According to r²SCAN+SOC, Ta4MoW (Cmmm, #65) has a conventional cell volume of 206.1 Å³ and a number of formula units Z of 2.
According to GGA-PBE, Sr2HfSnO6 (P4/mmm, #123) has a conventional cell volume (10 atoms) of 140.4 Å³ and a volume per atom of 14.04 Å³.
According to MACE-MPA-0+D3(BJ) (machine-learned potential), LiC2N3 (Cmcm, #63) has a conventional cell volume of 282.3 Å³, a number of formula units Z of 4 and a volume per atom of 11.76 Å³.
According to r²SCAN, Ru7B3 (P6_3mc, #186) has a conventional cell volume of 226.6 Å³ and a number of atoms in the cell of 20.
At the HSE06 level, LaHfN2F (Imma, #74) shows a conventional cell volume of 289.0 Å³ and a number of formula units Z of 4.
At the GGA-PBEsol level, Pt2Bi3Sb (R-3, #148) shows a conventional cell volume (hexagonal axes, Z = 6) of 885.0 Å³.
According to LDA, Sc6Ru3Au2 (Immm, #71) has a conventional cell volume of 385.8 Å³ and a number of atoms in the cell of 22.
According to GGA-PBEsol, Pb4CdS5 (R-3m, #166) has a conventional cell volume (hexagonal axes) of 732.3 Å³ and a number of atoms in the cell of 30.